First-principles data

Ca2AlWO6 (calcium aluminum tungsten oxide) [P2_1/c] by r2SCAN+U → shear modulus μ 91.6 GPa, Young's modulus of elasticity 237 GPa, Poisson's ratio 0.29, D_calc 5.85 g/cc, bulk modulus (K) 189 GPa, elastic anisotropy index Aᵁ 0.11